Crystal, Symmetry, Method, E_f [eV atom⁻¹]
AgCuF4, I4/mcm, r2SCAN+U, -1.5
LiSr4Mo3O12, Im-3m, r2SCAN+U, -2.7